Formula & Symmetry & System & Theory & Bulk modulus [GPa] \\
\hline
cubic RbTe2O6 & Fd-3m, no. 227 & - & r2SCAN & 116 \\
tetragonal ScFe2Pd9 intermetallic & P4/mmm, no. 123 & - & r2SCAN & 177 \\
rhombohedral Ir3Rh3Sn2 intermetallic & R-3m, no. 166 & (1+1) SL & PET-OMAD-S (machine-learned potential) & 259 \\
SrPbV2O8 & P-3 & - & PET-OMat-S (machine-learned potential) & 55 \\